1. orthorhombic potassium niobate: r2SCAN, an upper bound depth of the polar well 9.2 meV per atom, barrier to reversing the polarisation 9.2 meV per atom